Simulation summary

With r2SCAN+rVV10 with HSE06 band edges, we obtain for the Te_Cd defect in Cd₄Te₃Se (space group No. 160) (3a (0, 0, 0.74), allowed μ_i giving the lowest defect ΔH_f) a defect formation energy at mid-gap of 1.54 eV.
With r2SCAN meta-GGA, we obtain for Hf₄SiN₃ (space group No. 194) a Drude plasma energy ħΩ_p of 4.82 eV, a square root of the mean-square Fermi velocity of 5.71 ×10⁵ m/s, a ρ_0λ product of 12.8 ×10⁻¹⁶ Ω m², a smallest intraband plasma frequency of 4.70 eV, a largest intraband plasma frequency of 4.88 eV and a ρλ product along the best axis of 12.5 ×10⁻¹⁶ Ω m².
With PET-MAD-S 1.6 (machine-learned potential), we obtain for Sr₂PtZn intermetallic (space group No. 38) a lowest zone-center optical phonon frequency (negative if imaginary) of 81.57 cm-1.
With HSE06 hybrid DFT, we obtain for aluminum molybdenum sulfide (AlMo₄S₈) (space group No. 160) a theoretical energy gap of 1.00 eV.
Calculations on manganese antimonide (Mn₂Sb₃) (space group No. 167) with PET-OMat-S (machine-learned potential) yield a ΔE_f of 0.04 eV atom⁻¹.
With r2SCAN+D3(BJ)-ATM, we obtain for C₉H₉NO₂ (space group No. 2) (+2.4% biaxial (001) strain at constant perpendicular cell length) (remark: doubtful) an electron effective mass of 1.63 m_e.
With r2SCAN+rVV10, we obtain for Fm-3m HfN(100) on I222 Ag2BaSnSe4(001) a shortest interfacial contact distance of 2.72 Å and an interface dipole barrier of -1.81 eV.
Calculations on Sc2HfGaC (space group P4/mmm) with r2SCAN meta-GGA yield a bulk modulus B_0 of 124 GPa.
With GGA-PBEsol, we obtain for the (110) surface of Y3PSb2 (space group I4/mmm) (11.9 Å film) a theoretical energy gap of 0.00 eV.
Calculations on VPt3Se6Te2 (space group P3m1) (+2% uniaxial strain along [11-20], other dimensions held) with r2SCAN+D3(BJ) yield a spin polarization near the Fermi level of 45.21 %, a maximum spin magnetic moment on a single atom of 1.837 μB, an energy difference ΔE with respect to the unstrained lattice of 0.854 meV per atom and an axial stress under uniaxial loading (tensile positive) of 2.647 GPa.
Calculations on SrSb₂SnO₆ (space group No. 146) (uniaxial [0001] strain of +4.5%, laterally clamped) with HSE12 yield a theoretical energy gap of 4.74 eV.
Calculations on barium scandium phosphide (BaScP) (space group No. 129) with r2SCAN+rVV10 yield a Ba magnetic moment of -0.04 μB and a Sc magnetic moment of 0.25 μB.
Calculations on Zr2As (space group P-62m) with r2SCAN meta-GGA yield a zirconium 4d density of states at the Fermi energy per eV per zirconium atom of 0.95, an arsenic 4s density of states at the Fermi energy per eV per arsenic atom of 0.010 and an arsenic 4p density of states at the Fermi energy per eV per arsenic atom of 0.12.
Calculations on HfNi2Cd3 (space group Fd-3m) with r2SCAN meta-GGA yield a total magnetic moment per atom of 0.00 Bohr magnetons per atom.
Calculations on the (111) surface plane of GaAl₃ intermetallic (space group No. 221) with r2SCAN meta-GGA yield a r2SCAN-calculated fluorine adsorption energy ΔE_F of -1.505 eV.
With HSE06+SOC, we obtain for hole-type charge carriers in lithium aluminum chloride (LiAlCl₄) (space group No. 14) (remark: The holes are so heavy that they may hop rather than move in bands, which the calculation assumes) a peak thermoelectric power factor per relaxation time at 300 K of 6.5 ×10¹⁰ W/(m K² s).